Simulation summary

tetragonal Sc5Cu4Au (space group P4/mmm); r2SCAN; formation energy relative to the convex hull: 10 meV/atom; E_coh: 4.30 eV/atom; D(E_F): 0.62 per eV per atom; band value of the electronic specific heat coefficient: 14.6 mJ/(mol K²); density ρ: 6.43 g/cm^3; ΔH_f (incl. SOC): -0.394 eV/atom
rhombohedral Ba3Pt7B2 (space group R-3m); r2SCAN; formation energy relative to the convex hull: 0.0 meV/atom; E_coh: 5.61 eV/atom; D(E_F): 0.21 per eV per atom; band value of the electronic specific heat coefficient: 5.9 mJ/(mol K²); density ρ: 13.44 g/cm^3; ΔH_f (incl. SOC): -0.720 eV/atom
tetragonal ScNi2In2 (space group P4/nmm); r2SCAN; formation energy relative to the convex hull: 239 meV/atom; E_coh: 3.81 eV/atom; D(E_F): 0.56 per eV per atom; band value of the electronic specific heat coefficient: 6.65 mJ/(mol K²); density ρ: 7.19 g/cm^3
MgTiRhZn (space group F-43m); r2SCAN; formation energy relative to the convex hull: 87 meV/atom; E_coh: 3.77 eV/atom; D(E_F): 0.71 per eV per atom; band value of the electronic specific heat coefficient: 6.68 mJ/(mol K²); density ρ: 6.60 g/cm^3
tetragonal Ba2SrCaAu (space group P4/mmm); r2SCAN; formation energy relative to the convex hull: 47 meV/atom; E_coh: 2.61 eV/atom; D(E_F): 0.72 per eV per atom; band value of the electronic specific heat coefficient: 8.45 mJ/(mol K²); density ρ: 3.99 g/cm^3; ΔH_f (incl. SOC): -0.335 eV/atom
tetragonal NpB4 (neptunium tetraboride) (space group P4/mbm); r2SCAN; formation energy relative to the convex hull: 0.0 meV/atom; E_coh: 6.42 eV/atom; D(E_F): 0.21 per eV per atom; band value of the electronic specific heat coefficient: 2.45 mJ/(mol K²); density ρ: 9.03 g/cm^3; ΔH_f (incl. SOC): -0.580 eV/atom
hexagonal YMgGa4 (space group P-6m2); r2SCAN; formation energy relative to the convex hull: 22 meV/atom; E_coh: 3.30 eV/atom; D(E_F): 0.26 per eV per atom; band value of the electronic specific heat coefficient: 3.72 mJ/(mol K²); density ρ: 5.72 g/cm^3
orthorhombic TiBi4 (space group Ibam); r2SCAN+rVV10; formation energy relative to the convex hull: 77 meV/atom; E_coh: 3.07 eV/atom; D(E_F): 0.57 per eV per atom; band value of the electronic specific heat coefficient: 6.70 mJ/(mol K²); density ρ: 10.3 g/cm^3; ΔH_f (incl. SOC): -0.034 eV/atom
orthorhombic Y2RhPdGa4 (space group Amm2); r2SCAN; formation energy relative to the convex hull: 14 meV/atom; E_coh: 4.49 eV/atom; D(E_F): 0.51 per eV per atom; band value of the electronic specific heat coefficient: 9.68 mJ/(mol K²); density ρ: 7.59 g/cm^3
monoclinic Zr2Fe7 (space group C2/m); r2SCAN; formation energy relative to the convex hull: 29 meV/atom; E_coh: 5.01 eV/atom; D(E_F): 0.57 per eV per atom; band value of the electronic specific heat coefficient: 12.15 mJ/(mol K²); density ρ: 7.56 g/cm^3
LaMg2Ir (space group Cmcm); r2SCAN; formation energy relative to the convex hull: 5 meV/atom; E_coh: 4.12 eV/atom; D(E_F): 0.70 per eV per atom; band value of the electronic specific heat coefficient: 6.60 mJ/(mol K²); density ρ: 6.86 g/cm^3; ΔH_f (incl. SOC): -0.482 eV/atom
rhombohedral CoMnTe6 (space group R-3); r2SCAN; formation energy relative to the convex hull: 143 meV/atom; E_coh: 2.77 eV/atom; D(E_F): 0.41 per eV per atom; band value of the electronic specific heat coefficient: 7.68 mJ/(mol K²); density ρ: 6.93 g/cm^3; ΔH_f (incl. SOC): -0.074 eV/atom
monoclinic Sc3AsSe2 (space group C2/m); r2SCAN; formation energy relative to the convex hull: 4 meV/atom; E_coh: 5.12 eV/atom; D(E_F): 0.49 per eV per atom; band value of the electronic specific heat coefficient: 6.96 mJ/(mol K²); density ρ: 4.97 g/cm^3
La2Pt6As (space group C2/m); r2SCAN; formation energy relative to the convex hull: 92 meV/atom; E_coh: 5.94 eV/atom; D(E_F): 0.37 per eV per atom; band value of the electronic specific heat coefficient: 7.83 mJ/(mol K²); density ρ: 14.64 g/cm^3; ΔH_f (incl. SOC): -0.917 eV/atom
tetragonal MgPtTaO6 (space group P42nm); r2SCAN; formation energy relative to the convex hull: 78 meV/atom; E_coh: 5.64 eV/atom; D(E_F): 0.27 per eV per atom; band value of the electronic specific heat coefficient: 5.67 mJ/(mol K²); density ρ: 8.21 g/cm^3; ΔH_f (incl. SOC): -2.057 eV/atom
tetragonal YRh2Zn2 (space group P4/mbm); r2SCAN; formation energy relative to the convex hull: 61 meV/atom; E_coh: 4.16 eV/atom; D(E_F): 0.24 per eV per atom; band value of the electronic specific heat coefficient: 2.85 mJ/(mol K²); density ρ: 8.85 g/cm^3
rhombohedral Y2InSe (space group R-3m); r2SCAN+rVV10; formation energy relative to the convex hull: 42 meV/atom; E_coh: 4.82 eV/atom; D(E_F): 0.42 per eV per atom; band value of the electronic specific heat coefficient: 4.00 mJ/(mol K²); density ρ: 5.86 g/cm^3
monoclinic AgAu8Ge2 (space group C2/m); r2SCAN; formation energy relative to the convex hull: 96 meV/atom; E_coh: 3.38 eV/atom; D(E_F): 0.30 per eV per atom; band value of the electronic specific heat coefficient: 7.8 mJ/(mol K²); density ρ: 15.12 g/cm^3; ΔH_f (incl. SOC): 0.074 eV/atom
orthorhombic La2YAl3 (space group Cmmm); r2SCAN; formation energy relative to the convex hull: 73 meV/atom; E_coh: 4.19 eV/atom; D(E_F): 0.33 per eV per atom; band value of the electronic specific heat coefficient: 4.68 mJ/(mol K²); density ρ: 4.72 g/cm^3
trigonal YHfCu2Sn2 (space group P-3m1); r2SCAN; formation energy relative to the convex hull: 5 meV/atom; E_coh: 4.61 eV/atom; D(E_F): 0.32 per eV per atom; band value of the electronic specific heat coefficient: 4.56 mJ/(mol K²); density ρ: 8.68 g/cm^3; ΔH_f (incl. SOC): -0.481 eV/atom
trigonal LaScPd2Ga2 (space group P-3m1); r2SCAN; formation energy relative to the convex hull: 0.0 meV/atom; E_coh: 4.54 eV/atom; D(E_F): 0.67 per eV per atom; band value of the electronic specific heat coefficient: 9.42 mJ/(mol K²); density ρ: 7.40 g/cm^3
tetragonal Y5Ir2In (space group I4/mcm); r2SCAN; formation energy relative to the convex hull: 9 meV/atom; E_coh: 5.39 eV/atom; D(E_F): 0.89 per eV per atom; band value of the electronic specific heat coefficient: 16.72 mJ/(mol K²); density ρ: 7.63 g/cm^3; ΔH_f (incl. SOC): -0.734 eV/atom
monoclinic Ag3InCl2F6 (space group C2/m); r2SCAN; formation energy relative to the convex hull: 52 meV/atom; E_coh: 3.14 eV/atom; D(E_F): 0.13 per eV per atom; band value of the electronic specific heat coefficient: 3.8 mJ/(mol K²); density ρ: 5.13 g/cm^3
orthorhombic ScRh3In2 (space group Cmmm); r2SCAN; formation energy relative to the convex hull: 12 meV/atom; E_coh: 4.97 eV/atom; D(E_F): 0.29 per eV per atom; band value of the electronic specific heat coefficient: 4.14 mJ/(mol K²); density ρ: 9.86 g/cm^3
Nb4InC2S (space group P-6m2); r2SCAN; formation energy relative to the convex hull: 3 meV/atom; E_coh: 6.53 eV/atom; D(E_F): 0.35 per eV per atom; band value of the electronic specific heat coefficient: 6.56 mJ/(mol K²); density ρ: 7.60 g/cm^3
trigonal Sc3NiPt2 (space group P-3m1); r2SCAN; formation energy relative to the convex hull: 5 meV/atom; E_coh: 5.72 eV/atom; D(E_F): 0.58 per eV per atom; band value of the electronic specific heat coefficient: 8.22 mJ/(mol K²); density ρ: 9.46 g/cm^3; ΔH_f (incl. SOC): -1.025 eV/atom
tetragonal ScTaPd6 (space group P4/mmm); r2SCAN; formation energy relative to the convex hull: 10 meV/atom; E_coh: 5.26 eV/atom; D(E_F): 0.24 per eV per atom; band value of the electronic specific heat coefficient: 4.56 mJ/(mol K²); density ρ: 11.65 g/cm^3; ΔH_f (incl. SOC): -0.687 eV/atom
tetragonal Sr2PdGa4Ge3 (space group P-4m2); r2SCAN; formation energy relative to the convex hull: 78 meV/atom; E_coh: 3.53 eV/atom; D(E_F): 0.29 per eV per atom; band value of the electronic specific heat coefficient: 6.8 mJ/(mol K²); density ρ: 6.11 g/cm^3
monoclinic NaGeTcO5 (space group C2/c); r2SCAN; formation energy relative to the convex hull: 44 meV/atom; E_coh: 4.95 eV/atom; D(E_F): 0.06 per eV per atom; band value of the electronic specific heat coefficient: 1.20 mJ/(mol K²); density ρ: 4.65 g/cm^3
rhombohedral ScPuSe2 (space group R-3m); r2SCAN; formation energy relative to the convex hull: 2 meV/atom; E_coh: 4.97 eV/atom; D(E_F): 0.93 per eV per atom; band value of the electronic specific heat coefficient: 8.76 mJ/(mol K²); density ρ: 8.12 g/cm^3; ΔH_f (incl. SOC): -1.848 eV/atom
orthorhombic KPuIrO6 (space group Imma); r2SCAN+U; formation energy relative to the convex hull: 129 meV/atom; D(E_F): 0.17 per eV per atom; band value of the electronic specific heat coefficient: 3.69 mJ/(mol K²); density ρ: 6.44 g/cm^3; total DOS at the Fermi energy calculated with SOC: 0.18 per eV per atom
tetragonal Pd5AgAs (space group P4/mmm); r2SCAN; formation energy relative to the convex hull: 0.0 meV/atom; E_coh: 4.00 eV/atom; D(E_F): 0.38 per eV per atom; band value of the electronic specific heat coefficient: 6.16 mJ/(mol K²); density ρ: 10.64 g/cm^3